Simulation summary

CaPdNpSe3 in P21/m was studied in r2SCAN, where its unit cell volume equals 297.8 Å³ and its number of formula units Z equals 2.

Co3Ag2Cu in C2/m was studied in BEEF-vdW, where its unit cell volume equals 167.0 Å³ and its number of formula units Z equals 2.

GeZrO4 in Cmmm was studied in MACE-MPA-0 (machine-learned potential), where its unit cell volume (Z = 2) equals 138.4 Å³.

Within PBE+U, Eu2Cu3P2As2 in Ibam is found to have a cell volume V (Z = 4) of 702.0 Å³.

Lu3ZrN4 in C2/m was studied in r2SCAN, where its cell volume equals 616.8 Å³ and its number of atoms in the cell equals 48.

Within r2SCAN0, Rb3Ta2AsS11 in Cc is found to have a unit cell volume of 1838 Å³ and a number of formula units Z of 4.

Within PET-OMat-S (machine-learned potential), Mo2AuSe4 in Fd-3m (remark: not the ground state) is found to have a volume of the unit cell of 1290 Å³, a number of formula units Z of 8 and a volume per atom of 23.04 Å³.

Within HSE06, BaCuO4 in P-1 is found to have a conventional cell volume (Z = 2) of 174.0 Å³ and a volume per atom of 14.50 Å³.

Ag3Zn2Al in Cmmm was studied in HSE06, where its cell volume equals 192.7 Å³ and its number of formula units Z equals 2.

CuAlF6 in P3 was studied in SevenNet-l3i5 (machine-learned potential), where its volume of the unit cell (24 atoms) equals 280.1 Å³.

Within r2SCAN, W4MnB3 in I4/mcm is found to have a unit cell volume (32 atoms) of 358.7 Å³ and a volume per atom of 11.21 Å³.

Within optPBE-vdW, CaRhSi in P4/nmm is found to have a volume of the conventional unit cell (Z = 2) of 118.7 Å³ and a volume per atom of 19.78 Å³.

ZrNbV4 in Cm was studied in PBEsol, where its unit-cell volume (48 atoms) equals 734.5 Å³.

TaCoGe in F-43m was studied in r2SCAN+rVV10, where its unit cell volume (12 atoms) equals 180.2 Å³.

TiIrRhSn in I-4m2 was studied in MS0, where its volume of the conventional unit cell (8 atoms) equals 123.1 Å³ and its volume per atom equals 15.38 Å³.

In3NP2 in P3m1 was studied in PBEsol+D3(BJ), where its volume of the conventional unit cell (Z = 1) equals 130.6 Å³.

PdRh4Pt3Ag4 in Cm was studied in MACE-MPA-0 (machine-learned potential), where its cell volume V (Z = 2) equals 378.1 Å³.

CoZr3O4F6 in Fm-3m was studied in PBE+U, where its unit-cell volume equals 1268 Å³ and its number of formula units Z equals 8.

Within HSE06, CaGeN2 in R-3m is found to have a cell volume V (hexagonal axes, Z = 3) of 133.3 Å³.

RuPt5 in Cmmm was studied in MACE-MPA-0 (machine-learned potential), where its volume of the conventional unit cell equals 183.8 Å³ and its number of formula units Z equals 2.

YNbO4 in Cmmm was studied in r2SCAN, where its unit cell volume equals 159.0 Å³ and its number of formula units Z equals 2.

Ba3Sc2Cu6In2O5 in Pmm2 was studied in PBEsol, where its unit cell volume equals 303.7 Å³ and its number of formula units Z equals 1.

Within PET-MAD-S 1.6 (machine-learned potential), Au4NCl in I-4m2 is found to have a cell volume V of 222.4 Å³, a number of atoms in the cell of 12 and a volume per atom of 18.53 Å³.

Within r2SCAN+rVV10, Sr4Pd4Sb3As in Imm2 is found to have a conventional cell volume (24 atoms) of 626.2 Å³.

Within HSE06, Ir2Ni in P-3m1 is found to have a unit-cell volume (3 atoms) of 39.00 Å³ and a volume per atom of 13.00 Å³.

Within r2SCAN, LuYMoFe3 in P6_3mc is found to have a unit cell volume of 204.1 Å³, a number of formula units Z of 2 and a volume per atom of 17.01 Å³.

Within CHGNet 0.3.0 (machine-learned potential), B2 IrAl in Pm-3m is found to have a volume of the unit cell (Z = 1) of 27.45 Å³.

stranskiite (CuZn2(AsO4)2) was studied in r2SCAN, where its cell volume equals 155.9 Å³ and its number of formula units Z equals 1.

AuS in Fm-3m was studied in r2SCAN+D3(BJ), where its conventional cell volume (8 atoms) equals 140.6 Å³.

MgCdZn3S5 in R3m was studied in PET-OMat-S (machine-learned potential), where its cell volume (hexagonal axes, 30 atoms) equals 657.4 Å³.

KTlHg3Se4 in C2/m was studied in r2SCAN+rVV10, where its cell volume V equals 1032 Å³ and its number of atoms in the cell equals 36.

Ba3Rh2Zn4 in C2/m was studied in r2SCAN, where its conventional cell volume (18 atoms) equals 475.2 Å³.